DFT results

1. orthorhombic SrPb3Se4 in Cmmm: LDA (remark: without LO-TO splitting) top zone-centre optical mode 152 1/cm
2. triclinic CsScSn2F8 in P-1: r²SCAN main component V_zz of the EFG tensor at Cs 10.7 ×10²¹ V/m², Cs quadrupolar asymmetry parameter η_Q 0.56, absolute value of the nuclear quadrupole coupling constant of cesium 0.886 MHz, highest ν_NQR(Cs) 0.184 MHz, main component V_zz of the EFG tensor at Sc -1.65 ×10²¹ V/m², Sc quadrupolar asymmetry parameter η_Q 0.87